First-principles data

formula, space group, case, functional, remark, result
Ca2ScPt7Ge3, I-4m2, -, r2SCAN, -, 4p-projected electron count per Ge site in the occupied bands 3.1; mean energy of the filled germanium 4p states measured from the Fermi level -3.88 eV
F1 I1 Tl1, #14, -, r2SCAN+rVV10, -, principal EFG component V_zz at the Tl site 9.79 ×10²¹ V/m²; EFG asymmetry (Tl) 0.52; principal EFG component V_zz at the I site 124 ×10²¹ V/m²; EFG asymmetry (I) 0.06; absolute value of eQV_zz/h at the iodine nucleus 2066 MHz; highest nuclear quadrupole resonance frequency of iodine 620 MHz
Nb2 V2 W1, #63, -, r2SCAN, -, worst-axis ρ_0λ 21.1 ×10⁻¹⁶ Ω m²
Ba6 Bi3 Ca1 K1 Te3(4-3-11) surface, #146, -, r2SCAN+rVV10, -, E_surf 0.56 J/m²
MoBr6, R-3, at 8 GPa, LDA, -, lowest zone-center optical phonon frequency (negative if imaginary) 75.31 cm⁻¹
Br6 Cs2 Hg1 Sn1, #148, "neutral antisite mercury on the cesium sublattice, 30-atom cell, chemical potentials of the pure elements", MACE-MPA-0 (machine-learned potential), doubtful, defect formation enthalpy ΔH_f 3.81 eV
Sr2Si5N8, Cc, -, r2SCAN+rVV10, -, net magnetization 0.00 μB per atom
Li2 Se3 Sn1, #9, "tin-site antimony, growth conditions most conducive to defect formation", r2SCAN+rVV10 with HSE06 band edges, -, defect formation enthalpy with the Fermi energy at midgap 0.69 eV